Computed values

Compound  Space group  System  Theory  Remark  Result
MnAlTeO6  C2/c  -  r2SCAN+U  -  hull distance 81 meV per atom; density ρ 5.47 g/cm³; SOC-corrected formation energy -1.983 eV/atom
CaSc2TiO6  R3, No. 146  Ti(Sc), Wyckoff site 3a, x = 0, y = 0, z = 0.22  DD-RSH-CAM  further charges may be stable  trap level Et − Ev (+1/0) 4.59 eV
ordered Hf0.75Ti0.25Rh  P4/mmm, No. 123  -  r²SCAN  -  L* 69; CIE 1976 a* coordinate 9; CIE b* 2; C* value in CIELAB color space 10
Cu2InAlTe4  I-42m, No. 121  electrons in the conduction band  HSE06 + SOC  -  Seebeck coefficient (1e+18 cm⁻³ doping, 600 K) -472 μV/K; Seebeck coefficient (1e+19 cm⁻³ doping, 600 K) -278 μV/K; Seebeck coefficient (1e+20 cm⁻³ doping, 600 K) -116 μV/K; Seebeck coefficient (1e+21 cm⁻³ doping, 600 K) -47 μV/K
AgIn2SbTe2  I-4m2, No. 119  -  HSE06  -  computed bandgap 0.50 eV
Sr2EuReO6  P21/c, No. 14  -  HSE06  -  computed bandgap 0.61 eV
BaPtSnSi2  I4mm, No. 107  recoil-free γ-ray resonance absorption by tin-119  r²SCAN  -  chemical isomer shift of tin relative to SnO2 or CaSnO3 2.02 mm/s; ΔEQ(Sn) 0.54 mm/s; EFG tensor eigenvalue Vzz for Sn -6.54 ×10²¹ V/m²; Sn-site field-gradient asymmetry parameter 0.00
Co4Ag2AlSn  P4/mmm, No. 123  1/1 SL  MACE-MPA-0 (machine-learned potential)  doubtful: it relaxed to a cell whose proportions differ from the given one's by over 8%  elastic modulus C44 103.8 GPa; VRH Poisson's ratio 0.369; vL (polycrystal) 4.500 km s⁻¹; polycrystalline transverse sound velocity 2.053 km s⁻¹; Debye temperature derived from elastic moduli 286.2 K
Sc(OH)3  R-3, No. 148  -  HSE06, on the structure from r2SCAN  -  optical dielectric constant ε∞ calculated with HSE06 2.92
CaLaCrWO6  Pc, No. 7  -  r2SCAN+U shifted to the HSE06 gap  -  computed E_onset − Eg 0.26 eV; direct absorption edge (α = 10 μm⁻¹) 1.75 eV; direct contribution to the absorption coefficient at 589 nm 1.2 per μm; theoretical maximum power conversion efficiency of a 0.5 μm thick solar cell from direct absorption 20.5 %
LaZrSbO6  P312  -  r²SCAN  -  per-axis rms displacement of La atoms from equilibrium at 298 K 0.082 Å; per-axis rms displacement of Zr atoms from equilibrium at 298 K 0.073 Å; per-axis rms displacement of Sb atoms from equilibrium at 298 K 0.065 Å; per-axis rms displacement of O atoms from equilibrium at 298 K 0.089 Å
Zn2SeTe  Pmn21  -  PBEsol  -  min. optical phonon freq. at Γ (imag. as negative) 49.45 cm⁻¹
Mo5Ge2As2  C2/m, No. 12  -  PBEsol  -  magnetic moment per atom 0.00 Bohr magnetons per atom
Mg2HgS3  Fdd2, No. 43  Va(Hg)  r2SCAN with HSE06 band edges  further charges may be stable  zero-phonon transition energy for electron capture by the q = +2 defect 1.48 eV; lattice relaxation energy for electron capture by the +2 charge state 1.34 eV
Ca3MgO  Pm-3m  -  BLYP  -  min. optical phonon freq. at Γ (imag. as negative) 143.9 cm⁻¹
AlP(110) (F-43m) deposited on Y6WO12(10-11) (R-3), coincidence cell 3  -  -  r2SCAN+rVV10  -  work of interfacial separation 1.47 J/m²; closest atomic contact across the interface 1.74 Å; interface dipole barrier 1.58 eV